compound	symmetry	system	method	result
Ti5Mn4Au	P4/mmm	-	r²SCAN	total spin magnetic moment with spin-orbit coupling 2.17 μB per formula unit
A-phase VO2	P4/ncc	at a temperature of 600 K	r²SCAN+U	lattice thermal conductivity along the a axis within a single 100 nm grain 2.9 W/m·K; b-axis κph within one 100 nm crystallite 2.9 W/m·K; c-axis κph within one 100 nm crystallite 4.2 W/m·K